| Formula | Space group | Functional | 400–700 nm absorption cross section per volume of a sphere in water in the small-particle limit [μm²/μm³] | 700–1350 nm absorption cross section per volume of a sphere in water in the small-particle limit [μm²/μm³] |
|---|---|---|---|---|
| tetragonal Ir3AuZn4 | I4/mmm | r²SCAN | 18 | 5.4 |
| monoclinic AuIn3Sn | C2/m | r²SCAN | 8.0 | 1.8 |
| orthorhombic Ho3Pt2Ga9 | Immm | r²SCAN | 12 | 4.3 |
| cubic KLi4Cu3F12 | Im-3 | r²SCAN | 2.3 | 0.51 |
| orthorhombic La4Sb3O4 | Amm2 | r²SCAN | 8.3 | 12 |
| monoclinic Mg2MnTaN4 | P2/m | r²SCAN | 6.6 | 4.0 |
| LaRhAs2 | R-3m | r²SCAN | 14 | 4.1 |
| tetragonal Sr2Cu3AuSn4 | P-4m2 | r²SCAN | 23 | 5.8 |
| rhombohedral RhIrPdPt | R3m | r²SCAN | 9.1 | 1.8 |
| monoclinic Ca2Ni2Ge2N | C2/m | r²SCAN | 23 | 6.9 |
| tetragonal Fe3Rh4Ga | P4/mmm | r²SCAN | 9.7 | 4.0 |
| hexagonal IrZn2Si | P63/mmc | r²SCAN | 12 | 6.9 |